First-principles data

At the DFT-r2SCAN level, Rh2Al3 (space group I4/mmm, tetragonal) shows a unit cell volume of 136.9 Å³, a number of atoms in the cell of 10 and a volume per atom of 13.70 Å³.
According to DFT-PBE, ScSbSe3 (space group Immm, orthorhombic) has a unit cell volume of 511.5 Å³ and a number of atoms in the cell of 20.
According to r2SCAN+rVV10, Ac2RuAl (space group Pmmn, orthorhombic) has a unit cell volume (Z = 2) of 231.2 Å³.
At the DFT-HSE06 level, Cu2GeTe3 (space group Cm) shows a unit cell volume of 652.3 Å³, a number of formula units Z of 4 and a volume per atom of 27.18 Å³.
According to DFT-r2SCAN, Ir2Si (space group Pnma, orthorhombic) has a unit cell volume of 161.4 Å³, a number of formula units Z of 4 and a volume per atom of 13.45 Å³.
At the r2SCAN+rVV10 level, Cd8Te3Se5 (space group Cm, monoclinic) shows a unit cell volume (32 atoms) of 944.5 Å³ and a volume per atom of 29.52 Å³.
At the DFT-HSE06 level, Cu3AlS4 (space group I-42m, tetragonal) shows a unit cell volume of 290.3 Å³, a number of atoms in the cell of 16 and a volume per atom of 18.14 Å³.
At the DFT-HSE06 level, BaHgO2 (space group P63/mmc, hexagonal) shows a unit cell volume (8 atoms) of 191.3 Å³.